Calculations on neodymium titanium oxide (NdTiO3) [Pnma, #62] with r²SCAN+U yield a volume of the conventional unit cell (20 atoms) of 246.8 Å³. Calculations on FePt3Ni12 [P4/mmm] with PBEsol yield a unit-cell volume (Z = 1) of 182.4 Å³. Calculations on intermetallic W3Zn2CdIn6 [Fmmm, #69] with PET-OMAD-S (machine-learned potential) yield a volume of the conventional unit cell of 864.8 Å³ and a number of formula units Z of 4. Calculations on BaSrZr2O6 [P4/mmm] with PBEsol yield a cell volume V of 143.7 Å³ and a number of atoms in the cell of 10. With PET-OMat-S (machine-learned potential), we obtain for strontium thioaluminate (SrAl2S4) [I422, #97] a unit cell volume of 336.5 Å³ and a number of atoms in the cell of 14. With PBEsol, we obtain for Li4SnSiS6 [P1, #1] a cell volume V of 245.2 Å³ and a number of atoms in the cell of 12. Calculations on In2TeS [P4/mmm, #123] with PBEsol yield a cell volume of 103.4 Å³, a number of formula units Z of 1 and a volume per atom of 25.84 Å³. Calculations on barium lead zirconium oxide (BaPbZr2O6) [Pmm2, #25] with PBE+U yield a cell volume (10 atoms) of 151.4 Å³. With r²SCAN, we obtain for YAlO2S [P4mm, #99] a volume of the unit cell (Z = 1) of 72.85 Å³. With r²SCAN, we obtain for TaGaAs [C2/m] a unit cell volume (Z = 4) of 195.5 Å³ and a volume per atom of 16.29 Å³. With SCAN+rVV10, we obtain for ST12 silicon a cell volume of 216.6 Å³ and a number of atoms in the cell of 12. Calculations on Ba2Y2Te3SeH2 [Fmmm, #69] with PET-OMAD-S (machine-learned potential) yield a cell volume V (40 atoms) of 1161 Å³. With r²SCAN, we obtain for barium strontium nickel silicide (BaSr3Ni4Si4) [I4mm, #107] a unit cell volume of 587.3 Å³ and a number of atoms in the cell of 24. With PBEsol, we obtain for strontium aluminum phosphide (SrAl2P2) [P63/mmc, #194] a volume of the unit cell (10 atoms) of 223.8 Å³. Calculations on Cd4ZnHgSe6 [Cm] with LDA yield a unit cell volume of 638.2 Å³ and a number of formula units Z of 2. Calculations on Sr3Sn2VO9 [C2/m] with r²SCAN+U yield a cell volume V of 382.8 Å³ and a number of atoms in the cell of 30.